{"compound": "BiSbO3", "space_group": "F-43m", "method": "r2SCAN+rVV10", "volume of the conventional unit cell (80 atoms) [Å³]": 1381, "volume per atom [Å³]": 17.26}
{"compound": "NaLiHg", "space_group": "P-6m2", "method": "SevenNet-0 (machine-learned potential)", "volume of the unit cell (3 atoms) [Å³]": 73.75}
{"compound": "Ba2WO5", "space_group": "P4mm", "method": "DFT-r2SCAN", "unit cell volume (Z = 1) [Å³]": 142.6, "volume per atom [Å³]": 17.83}
{"compound": "NiCu2Zn", "space_group": "P4/mmm", "method": "DFT (LDA)", "unit cell volume [Å³]": 43.48, "number of atoms in the cell": 4}
{"compound": "ordered LiAgZnGe0.5Si0.5O4", "space_group": "P1", "method": "DFT-HSE06", "conventional cell volume (16 atoms) [Å³]": 192.5}
{"compound": "ordered KMg0.5Cd0.5Sb", "space_group": "P-4m2", "method": "DFT-r2SCAN", "volume of the conventional unit cell (6 atoms) [Å³]": 191.8, "volume per atom [Å³]": 31.97}
{"compound": "BaPtSn3", "space_group": "Fmm2", "method": "DFT-PBEsol", "conventional cell volume [Å³]": 528.8, "number of atoms in the cell": 20}
{"compound": "gamma-TaNO", "method": "r2SCAN+D3(BJ)", "unit cell volume (Z = 8) [Å³]": 320.9}
{"compound": "CrSbF6", "space_group": "R-3", "method": "DFT-HSE06", "remark": "doubtful: it relaxed to a cell whose proportions differ from the given one's by over 8%", "unit cell volume (hexagonal axes, 24 atoms) [Å³]": 389.2}
{"compound": "NaCu6O8", "space_group": "Fm-3m", "method": "r2SCAN+U", "unit cell volume [Å³]": 741.6, "number of atoms in the cell": 60, "volume per atom [Å³]": 12.36}
{"compound": "ZrTiAu8", "space_group": "P4/m", "method": "BEEF-vdW", "conventional cell volume [Å³]": 183.6, "number of formula units Z": 1}
{"compound": "Mg2CoSn2", "space_group": "P21/m", "method": "DFT-r2SCAN", "unit cell volume [Å³]": 210.3, "number of atoms in the cell": 10}
{"compound": "PtNiAgAl3", "space_group": "P4mm", "method": "DFT (LDA)", "unit cell volume (Z = 1) [Å³]": 82.01, "volume per atom [Å³]": 13.67}
{"compound": "AgLaO2", "space_group": "P63/mmc", "method": "PET-MAD-S 1.6 (machine-learned potential)", "unit cell volume (Z = 2) [Å³]": 128.5}
{"compound": "CaScAu2Ga2", "space_group": "P-3m1", "method": "DFT-HSE06", "unit cell volume (6 atoms) [Å³]": 122.1}
{"compound": "Sc3Zn3O", "space_group": "Fd-3m", "method": "DFT-r2SCAN", "volume of the unit cell (Z = 16) [Å³]": 1709}
{"compound": "CoPtB", "space_group": "Ima2", "method": "MACE-MPA-0 (machine-learned potential)", "volume of the unit cell [Å³]": 126.9, "number of formula units Z": 4}
{"compound": "ordered MgSn0.5Ge0.5O3", "space_group": "R3", "method": "DFT-PBEsol", "volume of the conventional unit cell (hexagonal axes, 30 atoms) [Å³]": 311.5}
{"compound": "MgTa3B8", "space_group": "P6/mmm", "method": "DFT-PBEsol", "unit-cell volume (Z = 1) [Å³]": 110.0}
{"compound": "Be4TeO3", "space_group": "Amm2", "method": "DFT-r2SCAN", "unit cell volume (Z = 2) [Å³]": 167.6, "volume per atom [Å³]": 10.48}
{"compound": "perovskite LiEuH3", "method": "DFT-r2SCAN", "volume of the conventional unit cell [Å³]": 51.45, "number of atoms in the cell": 5}
{"compound": "Cu2CrF5", "space_group": "C2/c", "method": "PBE+U", "unit-cell volume (Z = 4) [Å³]": 401.3}
{"compound": "ScC", "space_group": "Pmmn", "method": "DFT-PBEsol", "unit-cell volume [Å³]": 97.52, "number of atoms in the cell": 8}
{"compound": "Sr2FeMoO6", "space_group": "P4/mmm", "method": "DFT-r2SCAN", "volume of the conventional unit cell [Å³]": 123.3, "number of atoms in the cell": 10}